Computed values

1. intermetallic LaScTaIr₂ (I4̄m2): r2SCAN meta-GGA intraband plasma frequency 2.98 eV, √⟨v_F²⟩ 3.25 ×10⁵ m/s, resistivity–mean free path product (ρλ) 18.7 ×10⁻¹⁶ Ω m², plasma frequency along the direction where it is lowest 2.50 eV, maximum Drude plasma frequency 3.19 eV, electrical resistivity times electron mean free path (ρ·λ) for transport along the best axis 16.6 ×10⁻¹⁶ Ω m²
2. Ag2Zn3Al4 (P3m1): r2SCAN meta-GGA intraband plasma frequency 6.84 eV, √⟨v_F²⟩ 9.92 ×10⁵ m/s, resistivity–mean free path product (ρλ) 11.3 ×10⁻¹⁶ Ω m², plasma frequency along the direction where it is lowest 6.28 eV, maximum Drude plasma frequency 7.11 eV, electrical resistivity times electron mean free path (ρ·λ) for transport along the best axis 9.97 ×10⁻¹⁶ Ω m²
3. TaPd₂Te₃ (tantalum palladium telluride) (P2₁/m): r²SCAN+rVV10 intraband plasma frequency 2.16 eV, √⟨v_F²⟩ 3.59 ×10⁵ m/s, resistivity–mean free path product (ρλ) 41.6 ×10⁻¹⁶ Ω m², plasma frequency along the direction where it is lowest 0.93 eV, maximum Drude plasma frequency 3.22 eV, electrical resistivity times electron mean free path (ρ·λ) for transport along the best axis 20.1 ×10⁻¹⁶ Ω m²
4. Mn₃O₅ (manganese oxide) (P1̄): r²SCAN+U intraband plasma frequency 1.39 eV, √⟨v_F²⟩ 1.76 ×10⁵ m/s, resistivity–mean free path product (ρλ) 48.3 ×10⁻¹⁶ Ω m², plasma frequency along the direction where it is lowest 1.16 eV, maximum Drude plasma frequency 1.63 eV, electrical resistivity times electron mean free path (ρ·λ) for transport along the best axis 34.9 ×10⁻¹⁶ Ω m²
5. intermetallic TiCo₃Zn₂ (Cmmm): r2SCAN meta-GGA intraband plasma frequency 2.21 eV, √⟨v_F²⟩ 2.99 ×10⁵ m/s, resistivity–mean free path product (ρλ) 32.8 ×10⁻¹⁶ Ω m², plasma frequency along the direction where it is lowest 1.31 eV, maximum Drude plasma frequency 2.77 eV, electrical resistivity times electron mean free path (ρ·λ) for transport along the best axis 22.2 ×10⁻¹⁶ Ω m²
6. Ti6CuSe2 (P-62m): r2SCAN meta-GGA intraband plasma frequency 2.24 eV, √⟨v_F²⟩ 2.28 ×10⁵ m/s, resistivity–mean free path product (ρλ) 24.4 ×10⁻¹⁶ Ω m², plasma frequency along the direction where it is lowest 1.16 eV, maximum Drude plasma frequency 3.51 eV, electrical resistivity times electron mean free path (ρ·λ) for transport along the best axis 10.5 ×10⁻¹⁶ Ω m²
7. CrPt5 (P-62m): r2SCAN meta-GGA intraband plasma frequency 4.83 eV, √⟨v_F²⟩ 3.42 ×10⁵ m/s, resistivity–mean free path product (ρλ) 8.13 ×10⁻¹⁶ Ω m², plasma frequency along the direction where it is lowest 3.71 eV, maximum Drude plasma frequency 5.30 eV, electrical resistivity times electron mean free path (ρ·λ) for transport along the best axis 7.07 ×10⁻¹⁶ Ω m²
8. PdAg4Au4 (I4/mmm): r2SCAN meta-GGA intraband plasma frequency 6.41 eV, √⟨v_F²⟩ 10.7 ×10⁵ m/s, resistivity–mean free path product (ρλ) 13.6 ×10⁻¹⁶ Ω m², plasma frequency along the direction where it is lowest 5.51 eV, maximum Drude plasma frequency 6.82 eV, electrical resistivity times electron mean free path (ρ·λ) for transport along the best axis 12.2 ×10⁻¹⁶ Ω m²
9. intermetallic La₂AgSn (P4/mmm): r2SCAN meta-GGA intraband plasma frequency 3.16 eV, √⟨v_F²⟩ 4.00 ×10⁵ m/s, resistivity–mean free path product (ρλ) 21.8 ×10⁻¹⁶ Ω m², plasma frequency along the direction where it is lowest 2.88 eV, maximum Drude plasma frequency 3.29 eV, electrical resistivity times electron mean free path (ρ·λ) for transport along the best axis 20.4 ×10⁻¹⁶ Ω m²
10. intermetallic TmNiAl₂ (Cmcm): r2SCAN meta-GGA intraband plasma frequency 4.05 eV, √⟨v_F²⟩ 5.25 ×10⁵ m/s, resistivity–mean free path product (ρλ) 17.0 ×10⁻¹⁶ Ω m², plasma frequency along the direction where it is lowest 3.21 eV, maximum Drude plasma frequency 4.94 eV, electrical resistivity times electron mean free path (ρ·λ) for transport along the best axis 11.8 ×10⁻¹⁶ Ω m²
11. intermetallic Co₃Al (Fm3̄m): r2SCAN meta-GGA intraband plasma frequency 6.82 eV, √⟨v_F²⟩ 5.61 ×10⁵ m/s, resistivity–mean free path product (ρλ) 8.64 ×10⁻¹⁶ Ω m², transport spin polarization 85 %
12. intermetallic Sr₄Pd₂Ag₅ (P2/m): r2SCAN meta-GGA intraband plasma frequency 4.34 eV, √⟨v_F²⟩ 7.04 ×10⁵ m/s, resistivity–mean free path product (ρλ) 19.2 ×10⁻¹⁶ Ω m², plasma frequency along the direction where it is lowest 3.87 eV, maximum Drude plasma frequency 4.67 eV, electrical resistivity times electron mean free path (ρ·λ) for transport along the best axis 16.3 ×10⁻¹⁶ Ω m²
13. Ga2 La6 N1 O1 (Fm3̄m): r²SCAN+rVV10 intraband plasma frequency 3.31 eV, √⟨v_F²⟩ 4.98 ×10⁵ m/s, resistivity–mean free path product (ρλ) 23.3 ×10⁻¹⁶ Ω m²
14. Au2MnAl (Fm-3m): r2SCAN meta-GGA intraband plasma frequency 7.69 eV, √⟨v_F²⟩ 10.1 ×10⁵ m/s, resistivity–mean free path product (ρλ) 9.07 ×10⁻¹⁶ Ω m², transport spin polarization 29 %
15. intermetallic IrPdCuSn (F4̄3m): r2SCAN meta-GGA intraband plasma frequency 6.16 eV, √⟨v_F²⟩ 7.01 ×10⁵ m/s, resistivity–mean free path product (ρλ) 10.0 ×10⁻¹⁶ Ω m²
16. Ti6NiPt5 (C2/m): r2SCAN meta-GGA intraband plasma frequency 4.43 eV, √⟨v_F²⟩ 4.20 ×10⁵ m/s, resistivity–mean free path product (ρλ) 11.3 ×10⁻¹⁶ Ω m², plasma frequency along the direction where it is lowest 3.88 eV, maximum Drude plasma frequency 4.99 eV, electrical resistivity times electron mean free path (ρ·λ) for transport along the best axis 9.42 ×10⁻¹⁶ Ω m²
17. intermetallic MnPdCuGa (F4̄3m): r2SCAN meta-GGA intraband plasma frequency 7.20 eV, √⟨v_F²⟩ 8.81 ×10⁵ m/s, resistivity–mean free path product (ρλ) 8.86 ×10⁻¹⁶ Ω m², transport spin polarization 45 %
18. AuZn (I41/amd): r2SCAN meta-GGA intraband plasma frequency 7.45 eV, √⟨v_F²⟩ 13.7 ×10⁵ m/s, resistivity–mean free path product (ρλ) 12.6 ×10⁻¹⁶ Ω m², plasma frequency along the direction where it is lowest 5.73 eV, maximum Drude plasma frequency 8.18 eV, electrical resistivity times electron mean free path (ρ·λ) for transport along the best axis 10.8 ×10⁻¹⁶ Ω m²
19. intermetallic Ag₆ZnIn (P4/mmm): r2SCAN meta-GGA intraband plasma frequency 7.79 eV, √⟨v_F²⟩ 12.0 ×10⁵ m/s, resistivity–mean free path product (ρλ) 10.2 ×10⁻¹⁶ Ω m², plasma frequency along the direction where it is lowest 7.62 eV, maximum Drude plasma frequency 8.11 eV, electrical resistivity times electron mean free path (ρ·λ) for transport along the best axis 9.57 ×10⁻¹⁶ Ω m²
20. intermetallic Hf₃Zr₃FeSn₂ (P6̄2m): r2SCAN meta-GGA intraband plasma frequency 3.68 eV, √⟨v_F²⟩ 3.66 ×10⁵ m/s, resistivity–mean free path product (ρλ) 14.6 ×10⁻¹⁶ Ω m², plasma frequency along the direction where it is lowest 2.12 eV, maximum Drude plasma frequency 5.62 eV, electrical resistivity times electron mean free path (ρ·λ) for transport along the best axis 6.98 ×10⁻¹⁶ Ω m²
21. CaMgRh (Imma): r2SCAN meta-GGA intraband plasma frequency 4.31 eV, √⟨v_F²⟩ 5.66 ×10⁵ m/s, resistivity–mean free path product (ρλ) 15.6 ×10⁻¹⁶ Ω m², plasma frequency along the direction where it is lowest 3.65 eV, maximum Drude plasma frequency 4.66 eV, electrical resistivity times electron mean free path (ρ·λ) for transport along the best axis 14.0 ×10⁻¹⁶ Ω m²
22. Y₃Fe₇B₂ (yttrium iron boride) (R3̄m): r2SCAN meta-GGA intraband plasma frequency 1.02 eV, √⟨v_F²⟩ 1.36 ×10⁵ m/s, resistivity–mean free path product (ρλ) 69.3 ×10⁻¹⁶ Ω m², plasma frequency along the direction where it is lowest 0.72 eV, maximum Drude plasma frequency 1.13 eV, electrical resistivity times electron mean free path (ρ·λ) for transport along the best axis 57.2 ×10⁻¹⁶ Ω m²
23. BaAu₆Si (barium gold silicide) (R3̄m): r2SCAN meta-GGA intraband plasma frequency 4.77 eV, √⟨v_F²⟩ 7.46 ×10⁵ m/s, resistivity–mean free path product (ρλ) 17.3 ×10⁻¹⁶ Ω m², plasma frequency along the direction where it is lowest 3.80 eV, maximum Drude plasma frequency 5.19 eV, electrical resistivity times electron mean free path (ρ·λ) for transport along the best axis 15.5 ×10⁻¹⁶ Ω m²
24. SrPt₅Si₂ (strontium platinum silicide) (Immm): r2SCAN meta-GGA intraband plasma frequency 4.16 eV, √⟨v_F²⟩ 6.07 ×10⁵ m/s, resistivity–mean free path product (ρλ) 18.2 ×10⁻¹⁶ Ω m², plasma frequency along the direction where it is lowest 3.10 eV, maximum Drude plasma frequency 5.51 eV, electrical resistivity times electron mean free path (ρ·λ) for transport along the best axis 10.5 ×10⁻¹⁶ Ω m²